Simulation summary

ZnMnO2 in #33 by r2SCAN+U => Ps 81.3 μC cm⁻², upper limit of the energy barrier to polarisation reversal 39.5 meV atom⁻¹, upper bound on the polar well depth 37.4 meV atom⁻¹, upper bound on the ideal switching field 18.0 MV/cm, energy of the nonpolar reference structure relative to the polar phase 37.4 meV atom⁻¹